With r²SCAN, we obtain for Ta4MoC4 (P3m1) a volume of 11.8 Å³ per atom. Calculations on YBi2InO6 (P21/c) with r²SCAN yield an electrons per atom (filled shells, In 5s) of 0.6, a band centre from the valence band top (filled shells, In 5s) of -5.23 eV, an electrons per atom (filled shells, In 5p) of 0.7, a band centre from the valence band top (filled shells, In 5p) of -3.63 eV, an electrons per atom (filled shells, O 2p) of 5.0 and a band centre from the valence band top (filled shells, O 2p) of -2.38 eV. Calculations on Sr2Pt2Ga3Sn (Cm) with r²SCAN yield a colour CIELAB (L*) of 76, a colour CIELAB (a*) of 4, a colour CIELAB (b*) of 7 and a colour CIELAB (C*) of 8. Calculations on Ca3Co2O7 (Cmc21) with r2SCAN+U yield a volume of 10.9 Å³ per atom.